cubic Y₂O₃ (Ia3̄), Ge_Y center / r²SCAN / metastable (1+/0) CTL above the VBM: 3.43 eV / metastable (0/1−) CTL above the VBM: 2.41 eV
hexagonal La₂O₃, Zr_La–Hᵢ complex / PBE0 / metastable (0/1−) CTL above the VBM: 5.32 eV / metastable (1−/2−) CTL above the VBM: 5.22 eV
HfZrO₄ (Pc), Oᵢ–Oᵢ complex, alloy with ordered site occupancy / r²SCAN / metastable (3+/2+) CTL above the VBM: -0.15 eV / metastable (2+/1+) CTL above the VBM: 0.11 eV / metastable (1+/0) CTL above the VBM: 0.35 eV / metastable (0/1−) CTL above the VBM: 1.79 eV / metastable (1−/2−) CTL above the VBM: 0.99 eV / metastable (2−/3−) CTL above the VBM: 1.62 eV
m-ZrO₂, Mg_Zr–Sr_Zr complex / r²SCAN (remark: the host may rearrange around Mg_Zr–Sr_Zr(-2)) / metastable (1−/2−) CTL above the VBM: 0.44 eV / metastable (2−/3−) CTL above the VBM: 1.41 eV
sinoite (Si₂N₂O), V_O–V_Si complex / HSE06 / metastable (1+/0) CTL above the VBM: 1.44 eV / metastable (1+/0) CTL below the CBM: 5.17 eV
β-Ga₂O₃ (C2/m), Be_Ga–V_Ga complex / r²SCAN (remark: Be_Ga–v_Ga(0) can rearrange into a lower defect; Be_Ga–v_Ga can rearrange into a lower defect) / metastable (0/1−) CTL above the VBM: 0.53 eV
bixbyite In₂O₃ (Ia3̄), C_O–Zr_In complex / PBE0 / metastable (4+/3+) CTL above the VBM: 2.37 eV / metastable (1+/0) CTL above the VBM: 2.83 eV
alpha-quartz SiO₂, As_Si–V_Si complex / r²SCAN (remark: As_Si–v_Si(-5) can rearrange into a lower defect; the host may rearrange around As_Si–v_Si(-5); As_Si–v_Si(-5) may not be converged) / metastable (4−/5−) CTL above the VBM: 5.76 eV